First-principles data

Task: estimate the r²SCAN + spin-orbit coupling result for holes in Br2ORb4 (space group #139) (remark: The undoped crystal's own electrons and holes change the coefficient by 10 μV/K or more up to 10¹⁹ per cm³ at 900 K, and the second set's often at heavier doping and lower temperature too. Those values hang on the gap, and on giving electrons and holes the same relaxation time. r2SCAN usually makes a gap too narrow. HSE06 gives these bands a gap of 1.70 eV).
Answer: maximum power factor divided by relaxation time at 300 K 27 ×10¹⁰ W/(m K² s), maximum power factor divided by relaxation time at 600 K 50 ×10¹⁰ W/(m K² s) and maximum power factor divided by relaxation time at 900 K 62 ×10¹⁰ W/(m K² s)

Q: What does DFT (r2SCAN) give for B2CaIr3 (space group #191)?
A: The ε_2 at 0.5 eV excluding the intraband (Drude) term is 13, the ε_2 at 0.75 eV excluding the intraband (Drude) term is 20, the ε_2 at 1 eV excluding the intraband (Drude) term is 32, the ε_2 at 1.25 eV excluding the intraband (Drude) term is 15, the ε_2 at 1.5 eV excluding the intraband (Drude) term is 11 and the ε_2 at 2 eV excluding the intraband (Drude) term is 13.

Q: What does DFT (r2SCAN) give for Bi2Ca2O2Se3 (space group #12)?
A: The maximum polar LO phonon wavenumber is 559 cm^-1.

Task: estimate the EV93 result for the (010) surface of In2B2As3Sb (space group Cm) (9.3 Å film).
Answer: conduction band minimum below the vacuum level 3.88 eV

Q: What does DFT (PBEsol) give for O3PbSi (space group #221)?
A: The aggregate compressional wave velocity V_P is 6.527 km s⁻¹, the polycrystalline transverse sound velocity is 3.753 km s⁻¹ and the Θ_D (elastic) is 572.8 K.

Q: What does r²SCAN+U give for MoO12P4 (space group #2)?
A: The theoretical smallest valence-to-conduction band separation at the same k-point is 1.82 eV.

Q: What does r²SCAN+rVV10 give for Br4Rb2Zn (space group #14)?
A: The bulk modulus B is 16 GPa.

Task: estimate the DFT (PBEsol) result for Ga2MgPd4Sc (space group #166).
Answer: lowest ω_opt(Γ) (< 0 if imaginary) 48.77 cm^-1

Q: What does r²SCAN+U give for AsMnO8Y2 (space group #119)?
A: The theoretical energy gap is 1.88 eV.

Q: What does r²SCAN with HSE06 band edges give for a silver-site vacancy in Ag2O7W2 (space group #2) (Wyckoff position 2i (0.22, 0.83, 0.54)) (remark: further charges may be stable)?
A: The zero-phonon line energy E_ZPL for capture of an electron by the defect with charge 0 is 2.31 eV, the E_rel (e⁻ capture at q = 0) is 0.38 eV, the ⟨ħω⟩ (e⁻ capture, initial q = 0) is 65 meV, the classical electron capture barrier ΔE_b (initial charge 0) is 2.50 eV, the free-to-bound emission peak (radiative electron capture, initial q = 0) is 1.94 eV and the emission linewidth at 300 K for electron capture by the 0 charge state is 0.40 eV.

Q: What does DFT (r2SCAN) give for the (0001) surface of C4Na5S2 (space group #164)?
A: The surface energy σ is 0.04 J/m².

Q: What does phonons alone in PBEsol, at 300 K give for CaCo2Si2 (space group #139)?
A: The electron mean free path at 300 K is 13.5 nm.

Task: estimate the DFT (r2SCAN) result for the (010) surface of Ge2Ir2Ta (space group #58) (Ge-terminated, with Ir beneath and, on the other side, Ta-terminated, with IrGe beneath).
Answer: average surface energy 2.22 J/m² and azimuthally averaged mean surface stress (tensile > 0) 1.2 N/m

Q: What does r²SCAN+rVV10 give for CsGdSSe (space group #186)?
A: The nearest-neighbour bond length d(Gd–S) is 2.81 Å, the nearest-neighbour bond length d(Gd–Se) is 2.90 Å and the nearest-neighbour bond length d(Cs–S) is 3.49 Å.

Q: What does r²SCAN+rVV10 give for Ag2Cl6HgK2 (space group #12)?
A: The theoretical lowest direct bandgap including spin-orbit interaction is 2.40 eV.

Task: estimate the r²SCAN+rVV10 result for ordered Rb1.5Na0.5AuSb (space group #6).
Answer: m* of holes at 20° from the normal to (001) 1.7 m_e, hole effective mass along the b axis 2.1 m_e and hole band mass in a direction inclined at 20° to [100] 3.5 m_e

Q: What does r²SCAN-L give for Cd2AlO4 (space group I4/mmm)?
A: The average DOS within approximately ±0.2 eV of the Fermi level is 0.940 states/eV per atom.

Q: What does DFT (r2SCAN) give for CdSiAsP (space group Cc) (at 300 K)?
A: The frequency below which phonons contribute 50% of κ_L is 32 cm^-1 and the frequency below which phonons contribute 90% of κ_L is 77 cm^-1.

Q: What does DFT (r2SCAN) give for Mg2Rh5SiB2 (space group P4/mbm)?
A: The perceptual lightness L* is 74, the CIELAB a* (+ red, − green) is -2, the b* is 6 and the CIELAB chroma is 6.

Q: What does DFT (r2SCAN) give for AuBaGe3 (space group #107)?
A: The nearest-neighbour bond length d(Au–Ge) is 2.63 Å and the nearest-neighbour bond length d(Ba–Ge) is 3.45 Å.

Task: estimate the DFT (r2SCAN) result for iron substituting for iridium in HfIr2Sc (space group #123) (substituted fraction x = 1/16).
Answer: a 3.135 Å, lattice constant c 6.903 Å, avg. dopant–NN distance (14 neighbors) 2.969 Å and relative change in mean atomic volume -0.473 %

Task: estimate the HSE06 + spin-orbit coupling result for electrons in O7TaY3 (space group #63).
Answer: Seebeck coefficient α for a doping density of 1e+18/cm³ at 900 K -759 uV/K, Seebeck coefficient α for a doping density of 1e+19/cm³ at 900 K -561 uV/K, Seebeck coefficient α for a doping density of 1e+20/cm³ at 900 K -363 uV/K and Seebeck coefficient α for a doping density of 1e+21/cm³ at 900 K -169 uV/K

Q: What does DFT (r2SCAN) give for Ho2SrTe3 (space group #164) (remark: 4f moments left out)?
A: The magnetization M is 0.00 μ_B/atom.

Task: estimate the r²SCAN+U+rVV10 result for O12Si3V2Y2 (space group #15).
Answer: cell volume per atom 12.3 Å^3/atom